Simulation summary

Calculations on Ni(i) in periclase (MgO) with r2SCAN with HSE06 band edges (remark: further charges may be stable) yield a free-to-bound emission linewidth at 300 K (hole capture in charge state 0) of 0.80 eV.
With r2SCAN+rVV10, we obtain for tetragonal Sr4SnS5 (space group I4) an average volume per atom of 27 Å³/atom.
Calculations on rhombohedral Er2InTe (space group R-3m) with r2SCAN yield a formation energy per atom of -1.0 eV per atom.
Calculations on KBiTe2 (space group R-3m) (temperature: 600, bands: hse06, carriers: holes, doping: 19) with strained cells' levels (r2SCAN, without spin-orbit coupling) yield a deformation potential constant for holes of 1.8 eV.
Calculations on ZrSe2 on HfSeS with r2SCAN+rVV10 yield an interlayer adhesion energy of 13.6 meV/Å², a van der Waals gap of 3.37 Å and a dipole-induced potential step at the interface of 0.0319 eV.
With r2SCAN, we obtain for rhombohedral V3Mo4 (space group R-3) a hyperbolic bandwidth of 0.00 eV and a ⟨ε2^inter⟩ (800–2500 nm) of 36.
Calculations on YSc4Zr (space group Amm2) with r2SCAN yield a partial DOS of Y 4d states at EF per eV and Y atom of 0.89, a partial DOS of Sc 3d states at EF per eV and Sc atom of 1.00 and a partial DOS of Zr 4d states at EF per eV and Zr atom of 1.11.
Calculations on CuAg3In (space group P-1) with r2SCAN yield a Vzz(In) of 5.00 ×10²¹ V/m², an asymmetry parameter η of the In EFG tensor of 0.31, an absolute value of the nuclear quadrupole coupling constant of indium of 93.3 MHz and a maximum indium nuclear quadrupole resonance (NQR) frequency of 15.4 MHz.